{"compound": "RuB", "space_group": "I41md", "method": "r²SCAN", "volume-normalised absorption cross-section of a small spherical particle in water over 400–700 nm [μm²/μm³]": 9.6, "volume-normalised absorption cross-section of a small spherical particle in water over 700–1350 nm [μm²/μm³]": 5.1}
{"compound": "monoclinic Y3Cu2Ga4", "space_group": "C2/m", "method": "r²SCAN", "volume-normalised absorption cross-section of a small spherical particle in water over 400–700 nm [μm²/μm³]": 20, "volume-normalised absorption cross-section of a small spherical particle in water over 700–1350 nm [μm²/μm³]": 5.4}
{"compound": "monoclinic Sc6BiSb5", "space_group": "C2/m", "method": "r2SCAN+rVV10", "volume-normalised absorption cross-section of a small spherical particle in water over 400–700 nm [μm²/μm³]": 12, "volume-normalised absorption cross-section of a small spherical particle in water over 700–1350 nm [μm²/μm³]": 4.3}
{"compound": "hexagonal Ba2RhCu", "space_group": "P6_3/mmc", "method": "r2SCAN+rVV10", "volume-normalised absorption cross-section of a small spherical particle in water over 400–700 nm [μm²/μm³]": 20, "volume-normalised absorption cross-section of a small spherical particle in water over 700–1350 nm [μm²/μm³]": 9.6}
{"compound": "orthorhombic Ru2PdGa3", "space_group": "Cmmm", "method": "r²SCAN", "volume-normalised absorption cross-section of a small spherical particle in water over 400–700 nm [μm²/μm³]": 14, "volume-normalised absorption cross-section of a small spherical particle in water over 700–1350 nm [μm²/μm³]": 6.1}
{"compound": "Hf3Zr3CuSb2", "space_group": "P-62m", "method": "r²SCAN", "volume-normalised absorption cross-section of a small spherical particle in water over 400–700 nm [μm²/μm³]": 15, "volume-normalised absorption cross-section of a small spherical particle in water over 700–1350 nm [μm²/μm³]": 4.9}
{"compound": "monoclinic Ba2BiCu2S5", "space_group": "C2/m", "method": "r²SCAN", "volume-normalised absorption cross-section of a small spherical particle in water over 400–700 nm [μm²/μm³]": 1.6, "volume-normalised absorption cross-section of a small spherical particle in water over 700–1350 nm [μm²/μm³]": 4.5}
{"compound": "cubic ZrNi4Ag", "space_group": "F-43m", "method": "r²SCAN", "volume-normalised absorption cross-section of a small spherical particle in water over 400–700 nm [μm²/μm³]": 16, "volume-normalised absorption cross-section of a small spherical particle in water over 700–1350 nm [μm²/μm³]": 3.5}